r²SCAN gives Ni2Cu3Al3 in P-1 a Drude plasma energy ħΩ_p of 5.63 eV, an rms electron group velocity at E_F of 6.84 ×10⁵ m/s, an interconnect figure of merit ρλ of 11.3 ×10⁻¹⁶ Ω m², a lowest free-carrier plasma energy of 5.16 eV, a highest plasma frequency ω_p in any direction of 6.11 eV and an electrical resistivity times electron mean free path (ρ·λ) for transport along the best axis of 9.81 ×10⁻¹⁶ Ω m². r²SCAN gives Rb6Au4F in P4/mnc a Drude plasma energy ħΩ_p of 1.77 eV, an rms electron group velocity at E_F of 3.55 ×10⁵ m/s, an interconnect figure of merit ρλ of 59.6 ×10⁻¹⁶ Ω m², a lowest free-carrier plasma energy of 1.37 eV, a highest plasma frequency ω_p in any direction of 2.37 eV and an electrical resistivity times electron mean free path (ρ·λ) for transport along the best axis of 35.5 ×10⁻¹⁶ Ω m². r²SCAN predicts that Mg2NiSi2 in C2/m has a Drude plasma energy ħΩ_p of 4.77 eV, an rms electron group velocity at E_F of 6.93 ×10⁵ m/s, an interconnect figure of merit ρλ of 15.8 ×10⁻¹⁶ Ω m², a lowest free-carrier plasma energy of 3.84 eV, a highest plasma frequency ω_p in any direction of 5.65 eV and an electrical resistivity times electron mean free path (ρ·λ) for transport along the best axis of 11.6 ×10⁻¹⁶ Ω m². r²SCAN predicts that CaZr4Zn5 in P4/mmm has a Drude plasma energy ħΩ_p of 2.24 eV, an rms electron group velocity at E_F of 3.94 ×10⁵ m/s, an interconnect figure of merit ρλ of 40.1 ×10⁻¹⁶ Ω m², a lowest free-carrier plasma energy of 1.04 eV, a highest plasma frequency ω_p in any direction of 2.64 eV and an electrical resistivity times electron mean free path (ρ·λ) for transport along the best axis of 29.1 ×10⁻¹⁶ Ω m². r²SCAN gives LaZn3Ga3 in P21/m a Drude plasma energy ħΩ_p of 3.85 eV, an rms electron group velocity at E_F of 6.26 ×10⁵ m/s, an interconnect figure of merit ρλ of 22.2 ×10⁻¹⁶ Ω m², a lowest free-carrier plasma energy of 3.11 eV, a highest plasma frequency ω_p in any direction of 4.31 eV and an electrical resistivity times electron mean free path (ρ·λ) for transport along the best axis of 18.6 ×10⁻¹⁶ Ω m². r2SCAN+rVV10 gives Au2BiSb2 in R-3m a Drude plasma energy ħΩ_p of 5.58 eV, an rms electron group velocity at E_F of 8.44 ×10⁵ m/s, an interconnect figure of merit ρλ of 14.2 ×10⁻¹⁶ Ω m², a lowest free-carrier plasma energy of 5.30 eV, a highest plasma frequency ω_p in any direction of 5.72 eV and an electrical resistivity times electron mean free path (ρ·λ) for transport along the best axis of 13.8 ×10⁻¹⁶ Ω m². r²SCAN predicts that CaPd2Ag10 in Fmmm has a Drude plasma energy ħΩ_p of 5.66 eV, an rms electron group velocity at E_F of 8.82 ×10⁵ m/s, an interconnect figure of merit ρλ of 14.0 ×10⁻¹⁶ Ω m², a lowest free-carrier plasma energy of 5.57 eV, a highest plasma frequency ω_p in any direction of 5.74 eV and an electrical resistivity times electron mean free path (ρ·λ) for transport along the best axis of 13.2 ×10⁻¹⁶ Ω m². r²SCAN gives Y2CuGa in Fm-3m a Drude plasma energy ħΩ_p of 3.14 eV, an rms electron group velocity at E_F of 3.73 ×10⁵ m/s and an interconnect figure of merit ρλ of 19.8 ×10⁻¹⁶ Ω m². r²SCAN gives La2NiIr3Ge4 in P-4m2 a Drude plasma energy ħΩ_p of 3.71 eV, an rms electron group velocity at E_F of 4.46 ×10⁵ m/s, an interconnect figure of merit ρλ of 17.3 ×10⁻¹⁶ Ω m², a lowest free-carrier plasma energy of 1.80 eV, a highest plasma frequency ω_p in any direction of 4.36 eV and an electrical resistivity times electron mean free path (ρ·λ) for transport along the best axis of 12.8 ×10⁻¹⁶ Ω m². r²SCAN gives Sr2Pd3Ge4Si in P-4m2 a Drude plasma energy ħΩ_p of 4.30 eV, an rms electron group velocity at E_F of 6.18 ×10⁵ m/s, an interconnect figure of merit ρλ of 17.6 ×10⁻¹⁶ Ω m², a lowest free-carrier plasma energy of 2.24 eV, a highest plasma frequency ω_p in any direction of 5.03 eV and an electrical resistivity times electron mean free path (ρ·λ) for transport along the best axis of 13.1 ×10⁻¹⁶ Ω m². r²SCAN gives TiRuRhSn in F-43m a Drude plasma energy ħΩ_p of 2.32 eV, an rms electron group velocity at E_F of 2.67 ×10⁵ m/s, an interconnect figure of merit ρλ of 25.6 ×10⁻¹⁶ Ω m² and a degree of transport spin polarisation of 100 %. r²SCAN gives BaGaAl in Cm a Drude plasma energy ħΩ_p of 3.14 eV, an rms electron group velocity at E_F of 4.68 ×10⁵ m/s, an interconnect figure of merit ρλ of 25.4 ×10⁻¹⁶ Ω m², a lowest free-carrier plasma energy of 2.20 eV, a highest plasma frequency ω_p in any direction of 3.94 eV and an electrical resistivity times electron mean free path (ρ·λ) for transport along the best axis of 17.5 ×10⁻¹⁶ Ω m². r²SCAN predicts that Co4Ni7Ir in P-1 has a Drude plasma energy ħΩ_p of 4.69 eV, an rms electron group velocity at E_F of 3.27 ×10⁵ m/s, an interconnect figure of merit ρλ of 9.42 ×10⁻¹⁶ Ω m², a lowest free-carrier plasma energy of 4.48 eV, a highest plasma frequency ω_p in any direction of 4.98 eV and an electrical resistivity times electron mean free path (ρ·λ) for transport along the best axis of 8.18 ×10⁻¹⁶ Ω m². r²SCAN gives CoNi2 in C2/m a Drude plasma energy ħΩ_p of 6.51 eV, an rms electron group velocity at E_F of 4.25 ×10⁵ m/s, an interconnect figure of merit ρλ of 6.89 ×10⁻¹⁶ Ω m², a lowest free-carrier plasma energy of 6.02 eV, a highest plasma frequency ω_p in any direction of 7.32 eV and an electrical resistivity times electron mean free path (ρ·λ) for transport along the best axis of 4.99 ×10⁻¹⁶ Ω m². r²SCAN predicts that ScHfFeRu in P4mm has a Drude plasma energy ħΩ_p of 3.29 eV, an rms electron group velocity at E_F of 2.96 ×10⁵ m/s, an interconnect figure of merit ρλ of 14.9 ×10⁻¹⁶ Ω m², a lowest free-carrier plasma energy of 1.23 eV, a highest plasma frequency ω_p in any direction of 3.93 eV and an electrical resistivity times electron mean free path (ρ·λ) for transport along the best axis of 10.5 ×10⁻¹⁶ Ω m². r2SCAN+rVV10 predicts that Na3MnPu2Se6 in C2/m has a Drude plasma energy ħΩ_p of 0.45 eV, an rms electron group velocity at E_F of 0.96 ×10⁵ m/s, an interconnect figure of merit ρλ of 257 ×10⁻¹⁶ Ω m², a lowest free-carrier plasma energy of 0.10 eV, a highest plasma frequency ω_p in any direction of 0.71 eV and an electrical resistivity times electron mean free path (ρ·λ) for transport along the best axis of 112 ×10⁻¹⁶ Ω m². r²SCAN predicts that Sc4PTe2Se in P2/m has a Drude plasma energy ħΩ_p of 2.96 eV, an rms electron group velocity at E_F of 3.95 ×10⁵ m/s, an interconnect figure of merit ρλ of 23.5 ×10⁻¹⁶ Ω m², a lowest free-carrier plasma energy of 2.01 eV, a highest plasma frequency ω_p in any direction of 3.34 eV and an electrical resistivity times electron mean free path (ρ·λ) for transport along the best axis of 18.5 ×10⁻¹⁶ Ω m². r²SCAN gives Sc3PdAg2 in P4/mmm a Drude plasma energy ħΩ_p of 5.12 eV, an rms electron group velocity at E_F of 5.17 ×10⁵ m/s, an interconnect figure of merit ρλ of 10.2 ×10⁻¹⁶ Ω m², a lowest free-carrier plasma energy of 4.37 eV, a highest plasma frequency ω_p in any direction of 5.46 eV and an electrical resistivity times electron mean free path (ρ·λ) for transport along the best axis of 9.41 ×10⁻¹⁶ Ω m². r²SCAN predicts that Sr3Au2Sn7 in P2/m has a Drude plasma energy ħΩ_p of 3.40 eV, an rms electron group velocity at E_F of 6.10 ×10⁵ m/s, an interconnect figure of merit ρλ of 28.4 ×10⁻¹⁶ Ω m², a lowest free-carrier plasma energy of 2.12 eV, a highest plasma frequency ω_p in any direction of 3.94 eV and an electrical resistivity times electron mean free path (ρ·λ) for transport along the best axis of 21.9 ×10⁻¹⁶ Ω m². r²SCAN predicts that Sc4GeTe2S in P2/m has a Drude plasma energy ħΩ_p of 3.17 eV, an rms electron group velocity at E_F of 4.52 ×10⁵ m/s, an interconnect figure of merit ρλ of 23.3 ×10⁻¹⁶ Ω m², a lowest free-carrier plasma energy of 2.07 eV, a highest plasma frequency ω_p in any direction of 3.84 eV and an electrical resistivity times electron mean free path (ρ·λ) for transport along the best axis of 16.8 ×10⁻¹⁶ Ω m². r2SCAN+rVV10 gives NiCrSe4 in P2/m a Drude plasma energy ħΩ_p of 2.81 eV, an rms electron group velocity at E_F of 3.89 ×10⁵ m/s, an interconnect figure of merit ρλ of 26.8 ×10⁻¹⁶ Ω m², a lowest free-carrier plasma energy of 2.06 eV, a highest plasma frequency ω_p in any direction of 3.51 eV and an electrical resistivity times electron mean free path (ρ·λ) for transport along the best axis of 17.2 ×10⁻¹⁶ Ω m². r²SCAN predicts that Ta5NbRu6 in Immm has a Drude plasma energy ħΩ_p of 3.72 eV, an rms electron group velocity at E_F of 3.65 ×10⁵ m/s, an interconnect figure of merit ρλ of 14.5 ×10⁻¹⁶ Ω m², a lowest free-carrier plasma energy of 3.22 eV, a highest plasma frequency ω_p in any direction of 4.32 eV and an electrical resistivity times electron mean free path (ρ·λ) for transport along the best axis of 11.8 ×10⁻¹⁶ Ω m². r2SCAN+U+rVV10 predicts that Cu2FeBr6 in C2/c has a Drude plasma energy ħΩ_p of 0.53 eV, an rms electron group velocity at E_F of 1.10 ×10⁵ m/s, an interconnect figure of merit ρλ of 215 ×10⁻¹⁶ Ω m², a lowest free-carrier plasma energy of 0.23 eV, a highest plasma frequency ω_p in any direction of 0.86 eV and an electrical resistivity times electron mean free path (ρ·λ) for transport along the best axis of 89.1 ×10⁻¹⁶ Ω m². r²SCAN predicts that SrRh6Se8 in R-3 has a Drude plasma energy ħΩ_p of 1.50 eV, an rms electron group velocity at E_F of 2.10 ×10⁵ m/s, an interconnect figure of merit ρλ of 49.4 ×10⁻¹⁶ Ω m², a lowest free-carrier plasma energy of 1.19 eV, a highest plasma frequency ω_p in any direction of 1.63 eV and an electrical resistivity times electron mean free path (ρ·λ) for transport along the best axis of 43.9 ×10⁻¹⁶ Ω m². r²SCAN gives Ca6Cu2Al in Immm a Drude plasma energy ħΩ_p of 2.26 eV, an rms electron group velocity at E_F of 2.99 ×10⁵ m/s, an interconnect figure of merit ρλ of 32.9 ×10⁻¹⁶ Ω m², a lowest free-carrier plasma energy of 1.69 eV, a highest plasma frequency ω_p in any direction of 2.98 eV and an electrical resistivity times electron mean free path (ρ·λ) for transport along the best axis of 21.3 ×10⁻¹⁶ Ω m². r²SCAN gives ordered Hf1.5Zr0.5Pt in P4mm a Drude plasma energy ħΩ_p of 5.01 eV, an rms electron group velocity at E_F of 6.35 ×10⁵ m/s, an interconnect figure of merit ρλ of 12.8 ×10⁻¹⁶ Ω m², a lowest free-carrier plasma energy of 4.47 eV, a highest plasma frequency ω_p in any direction of 5.26 eV and an electrical resistivity times electron mean free path (ρ·λ) for transport along the best axis of 11.6 ×10⁻¹⁶ Ω m². r²SCAN gives Rh3ZnGa2 in P4/mmm a Drude plasma energy ħΩ_p of 5.00 eV, an rms electron group velocity at E_F of 7.80 ×10⁵ m/s, an interconnect figure of merit ρλ of 17.4 ×10⁻¹⁶ Ω m², a lowest free-carrier plasma energy of 4.64 eV, a highest plasma frequency ω_p in any direction of 5.17 eV and an electrical resistivity times electron mean free path (ρ·λ) for transport along the best axis of 16.3 ×10⁻¹⁶ Ω m². r²SCAN gives Ti6FeGa2 in P-62m a Drude plasma energy ħΩ_p of 3.12 eV, an rms electron group velocity at E_F of 2.51 ×10⁵ m/s, an interconnect figure of merit ρλ of 13.9 ×10⁻¹⁶ Ω m², a lowest free-carrier plasma energy of 2.06 eV, a highest plasma frequency ω_p in any direction of 4.55 eV and an electrical resistivity times electron mean free path (ρ·λ) for transport along the best axis of 7.60 ×10⁻¹⁶ Ω m². r²SCAN gives Sc6GaAl in P4/mmm a Drude plasma energy ħΩ_p of 2.78 eV, an rms electron group velocity at E_F of 3.04 ×10⁵ m/s, an interconnect figure of merit ρλ of 21.2 ×10⁻¹⁶ Ω m² and a degree of transport spin polarisation of 22 %. r²SCAN gives Y6GaSi2 in Immm a Drude plasma energy ħΩ_p of 1.13 eV, an rms electron group velocity at E_F of 1.47 ×10⁵ m/s, an interconnect figure of merit ρλ of 63.8 ×10⁻¹⁶ Ω m², a lowest free-carrier plasma energy of 0.98 eV, a highest plasma frequency ω_p in any direction of 1.33 eV and an electrical resistivity times electron mean free path (ρ·λ) for transport along the best axis of 52.7 ×10⁻¹⁶ Ω m². r²SCAN gives Cu6ZnO8 in Fm-3m a Drude plasma energy ħΩ_p of 1.57 eV, an rms electron group velocity at E_F of 2.48 ×10⁵ m/s, an interconnect figure of merit ρλ of 53.9 ×10⁻¹⁶ Ω m² and a degree of transport spin polarisation of 85 %. r²SCAN gives Zr8CO3 in C2/m a Drude plasma energy ħΩ_p of 2.68 eV, an rms electron group velocity at E_F of 2.73 ×10⁵ m/s, an interconnect figure of merit ρλ of 21.1 ×10⁻¹⁶ Ω m², a lowest free-carrier plasma energy of 2.23 eV, a highest plasma frequency ω_p in any direction of 3.39 eV and an electrical resistivity times electron mean free path (ρ·λ) for transport along the best axis of 14.4 ×10⁻¹⁶ Ω m².